Computed values

La12Co5Al [C2/m] by r2SCAN => net magnetic moment μ 0.0 μB/atom
Ni5Ag4 [I4/mmm], on the lattice of Pd5Ag4 by WC => net magnetic moment μ 0.3 μB/atom
C15 ZrMo2 by r2SCAN => net magnetic moment μ 0.0 μB/atom
MnCu4ZnIn2 [P4/mmm] by AM05 => net magnetic moment μ 0.4 μB/atom
Mo4MnGaSe8 [F-43m], -3% biaxial strain in the (111) plane, other dimensions held by BEEF-vdW => net magnetic moment μ 0.3 μB/atom
AlSiTe [R-3m] by r2SCAN+D4 => net magnetic moment μ 0.0 μB/atom
Ag3NiF7 [C2/m] by r2SCAN+U => net magnetic moment μ 0.0 μB/atom
La5Sn2Bi2 [Cmce] by r2SCAN+rVV10 => net magnetic moment μ 0.1 μB/atom
MnFe3V2(PO4)6 [P1] by r2SCAN+U => net magnetic moment μ 0.0 μB/atom
Cs3Li2UCl9 [P-3m1] by r2SCAN+U => net magnetic moment μ 0.1 μB/atom
Nb2VW [Fm-3m] by r2SCAN => net magnetic moment μ 0.0 μB/atom
Sc3CoNi2 [P4/mmm] by r2SCAN => net magnetic moment μ 0.1 μB/atom
Co2UN2 [P21/c] by r2SCAN (remark: the magnetic order is undecided) => net magnetic moment μ 0.7 μB/atom
ε-Co3N, +1.5% uniaxial strain along [0001] by HSE06 (remark: doubtful: the cell isn't fully relaxed) => net magnetic moment μ 1.5 μB/atom
Fr2KCdF6 [Fm-3m] by r2SCAN => net magnetic moment μ 0.1 μB/atom
MnTiSe4 [P2/m] by r2SCAN (remark: the magnetic order is undecided) => net magnetic moment μ 0.5 μB/atom
Sn2IrO6 [P4_2/mnm] by HSE06 (remark: the magnetic order is undecided) => net magnetic moment μ 0.0 μB/atom
MgNiRh2 [P4/mmm] by r2SCAN => net magnetic moment μ 0.0 μB/atom
V4GaAl4 [I4/mmm] by r2SCAN => net magnetic moment μ 0.0 μB/atom
TiPdTe4 [P-3m1], on the lattice of PtPdTe4 by WC => net magnetic moment μ 0.1 μB/atom
AgInCr4S8 [F-43m] by r2SCAN => net magnetic moment μ 0.9 μB/atom
TaTiV2Pd12 [I4/mmm] by r2SCAN-L => net magnetic moment μ 0.2 μB/atom
Hf3Os2Pd2 [I4/mmm] by PBEsol => net magnetic moment μ 0.0 μB/atom
β-MgMoO4 by r2SCAN0 => net magnetic moment μ 0.0 μB/atom